First-principles data

When AgTa2 (Fmmm, #69) is calculated with r2SCAN+rVV10, the unit cell volume is 210.6 Å³ and the number of formula units Z is 4. We ran PET-MAD-S 1.6 (machine-learned potential) on PdTiSi2 (Pmc21, #26) and found that its cell volume V is 235.5 Å³, its number of atoms in the cell is 16 and its volume per atom is 14.72 Å³. When Ga2Pd2ScLa (P-3m1, #164) is calculated with PBEsol, the cell volume V is 116.4 Å³ and the number of formula units Z is 1. We ran r2SCAN+rVV10 on Ni3GeS5 (P21/c, #14) and found that its cell volume is 594.4 Å³ and its number of formula units Z is 4. When VTa2C2 (R-3m, #166) is calculated with r²SCAN, the volume of the unit cell (hexagonal axes, Z = 3) is 178.2 Å³. When Ir2SrGe2 (I4/mmm, #139) is calculated with PBEsol, the volume of the unit cell is 185.9 Å³ and the number of atoms in the cell is 10. When A-type yttria is calculated with PBEsol, the cell volume (Z = 1) is 66.26 Å³. We ran r²SCAN on RhMg2H6 (Fm-3m, #225) and found that its unit cell volume is 285.5 Å³, its number of atoms in the cell is 36 and its volume per atom is 7.930 Å³. When perovskite KCoF3 (Pm-3m) is calculated with rev-vdW-DF2, the volume of the unit cell (5 atoms) is 67.25 Å³. When Sn7RhAg16Se16S8 (Pm, #6) is calculated with r2SCAN+rVV10, the conventional cell volume is 1214 Å³, the number of formula units Z is 1 and the volume per atom is 25.29 Å³. When GaLiGeSe4 (I-4, #82) is calculated with GAM, the cell volume is 378.6 Å³ and the number of atoms in the cell is 14. We ran r²SCAN on BiGaO2S (P4mm) and found that its unit cell volume is 80.70 Å³ and its number of atoms in the cell is 5. We ran PBEsol on Cd3Zr2 (I4/mmm, #139) and found that its unit cell volume (10 atoms) is 209.0 Å³. We ran HSE06 on YRb3Cl6 (R-3c, #167) and found that its conventional cell volume (hexagonal axes) is 2175 Å³ and its number of formula units Z is 6. We ran PBEsol on ZnLiNaSe2 (C2/m, #12) and found that its volume of the unit cell (Z = 4) is 435.0 Å³ and its volume per atom is 21.75 Å³. We ran r²SCAN on Ga7C (P-3m1, #164) and found that its unit cell volume is 267.8 Å³ and its number of formula units Z is 2.